DFT results

| crystal | symmetry | system | functional | result |
|---|---|---|---|---|
| potassium niobium nitride (KNbN$_2$) | #122 | temperature: 300, bands: hse06, carriers: holes, doping: 19 | phonons at Γ and the response to a field (r²SCAN) | AMSET input static dielectric constant ε$_0$ 14.6; effective polar optical phonon energy ħω_po 59 meV |
| terbium scandium nickel antimonide (TbSc$_2$Ni$_3$Sb$_3$) | #44 | - | r2SCAN meta-GGA | mean atomic volume 19.5 Å^3/atom |
| sodium lithium yttrium sulfide (NaLi$_2$Y$_3$S$_6$) | #12 | - | GGA-PBEsol | ρ 3.348 g cm⁻³; average nearest-neighbor distance 2.703 Å; lattice constant a 6.743 Å; b 11.68 Å; c lattice constant 6.639 Å; lattice angle β of the conventional cell 109.8 degrees |
| Hf2CB | R-3m | on the lattice of Hf2CN | GGA-PBEsol | electronic DOS in a window of about ±0.2 eV centered on the Fermi energy 0.376 states/eV per atom; mean magnitude of the group velocity on the Fermi surface 6.308 10⁵ m/s; directionally averaged bare plasma frequency 6.271 eV; intraband plasma frequency ω$_p$ (E ∥ ab) 6.589 eV; ħω_p,c 5.582 eV; bulk resistivity × MFP, directional mean 8.780 10⁻¹⁶ Ω m² |